DFT results

With r2SCAN, we obtain for Co8Ge in I4/mmm, No. 139 a volume of the conventional unit cell (Z = 2) of 200.2 Å³.
With r²SCANh, we obtain for SnHfO4 in Pnc2, No. 30 a volume of the unit cell of 143.6 Å³ and a number of formula units Z of 2.
With HSE06, we obtain for Al15La3Si5O37 in Cc, No. 9 a cell volume of 2443 Å³, a number of formula units Z of 4 and a volume per atom of 10.18 Å³.
Calculations on AlAgZr in P-62m, No. 189 with r2SCAN yield a unit cell volume (9 atoms) of 168.3 Å³ and a volume per atom of 18.70 Å³.
With MACE-MPA-0 (machine-learned potential), we obtain for Hg2STe in P3m1, No. 156 a unit cell volume of 128.7 Å³ and a number of formula units Z of 1.
Calculations on WO2 (tungsten dioxide) in Fm-3m, No. 225 with PBEsol yield a unit cell volume (12 atoms) of 117.3 Å³.
Calculations on Li3CuCO7P in P21/m, No. 11 with r²SCAN+U yield a unit cell volume (26 atoms) of 256.6 Å³.
Calculations on MnSnF6 in Fm-3m with r²SCAN+U yield a unit cell volume (Z = 4) of 540.2 Å³.
With r2SCAN, we obtain for Rb3BP2 in C2/c, No. 15 a unit cell volume (24 atoms) of 783.6 Å³.
With PET-OMat-S (machine-learned potential), we obtain for NiAl3 in R-3m a volume of the conventional unit cell (hexagonal axes) of 173.6 Å³ and a number of formula units Z of 3.
With PBEsol, we obtain for Mo4Nb in Fmmm, No. 69 a unit cell volume (20 atoms) of 314.3 Å³.
Calculations on CsMnO2(OH) in Cmcm with r²SCAN+U yield a cell volume V of 341.3 Å³ and a number of atoms in the cell of 24.